DFT results

1. Al4PAsSb2 [I-42m]: r2SCAN meta-GGA unit cell volume 810.8 Å³, number of formula units Z 4
2. Ca2GaBr [P21/m]: r2SCAN+rVV10 unit cell volume (8 atoms) 215.0 Å³